DFT results

crystal & space group & functional & result \\
\hline
HfSi$_{2}$O$_{6}$ & C2/c, No. 15 & r²SCAN & mean phonon frequency (Hf) 166 cm-1; mean phonon frequency (Si) 595 cm-1; mean phonon frequency (O) 521 cm-1 \\
antiperovskite Ti3InC & Pm-3m & r²SCAN & mean phonon frequency (Ti) 232 cm-1; mean phonon frequency (In) 133 cm-1; mean phonon frequency (C) 569 cm-1 \\
orthorhombic CuMgO2 & #67 & r²SCAN & mean phonon frequency (Cu) 213 cm-1; mean phonon frequency (Mg) 320 cm-1; mean phonon frequency (O) 414 cm-1 \\
sternbergite (AgFe$_{2}$S$_{3}$) & Cmce, No. 64 & r²SCAN & mean phonon frequency (Ag) 71 cm-1; mean phonon frequency (Fe) 200 cm-1; mean phonon frequency (S) 251 cm-1 \\
Cu$_{2}$MgSiSeS$_{3}$ & Cm, No. 8 & r²SCAN & mean phonon frequency (Cu) 115 cm-1; mean phonon frequency (Mg) 241 cm-1; mean phonon frequency (Si) 375 cm-1; mean phonon frequency (Se) 161 cm-1; mean phonon frequency (S) 275 cm-1 \\
double perovskite LiLa$_{2}$RuO$_{6}$ & - & r²SCAN & mean phonon frequency (Li) 342 cm-1; mean phonon frequency (La) 124 cm-1; mean phonon frequency (Ru) 264 cm-1; mean phonon frequency (O) 396 cm-1 \\